DFT results

Task: estimate the r²SCAN+D3(BJ) result for a neutral Sc-on-Y antisite in YSc4 [C2/m] (30-atom cell).
Answer: D(E) averaged from about 0.4 eV below to about 0.4 eV above E_F 1.745 states/eV per atom

Task: estimate the TM result for a neutral Pt-on-Ti antisite defect in tetragonal intermetallic ZrTi₂Pt₉ [No. 123] (supercell size: 24 atoms) (remark: doubtful: the average over energy may be far from the value at the Fermi level itself, and can even change the other way).
Answer: D(E) averaged from about 0.4 eV below to about 0.4 eV above E_F 0.539 states/eV per atom